Computed values

Calculations on the (103) face of Cu3Ti2 (space group No. 139) (top layer a half-occupied layer of Cu, then Ti, Cu and Cu) with r2SCAN yield a local magnetic moment of the topmost Ti atoms of 1.22 Bohr magnetons.
Calculations on the (101) surface of Ba2NiF6 (space group I4/mmm) (ending in half a plane of F over Ba) with r²SCAN+U yield a local magnetic moment of the topmost Ni atoms of 1.70 Bohr magnetons.
Calculations on the (001) surface of RbGdTe4 (space group P4/nbm) (ending in half a plane of Rb over 2 Te) with r²SCAN+rVV10 (remark: The ionisation energy lies outside the usual range, so it may be wrong) yield a local magnetic moment of the topmost Gd atoms of 7.06 Bohr magnetons.
Calculations on the (2-1-14) surface of MnInGaF6 (space group P312) (ending in 2 F (out of MnInGaF4) over F, MnInGaF2 (out of MnInGaF4) and F) with r²SCAN+U yield a local magnetic moment of the topmost Mn atoms of 4.17 Bohr magnetons.